| compound | space group | theory | result |
|---|---|---|---|
| Rb2MnS2 | Ibam, No. 72 | PBEsol | conventional cell volume 567.4 Å³; number of formula units Z 4 |
| Ca3ZnO4 | Pm-3m, No. 221 | AM05 | conventional cell volume (Z = 1) 102.3 Å³ |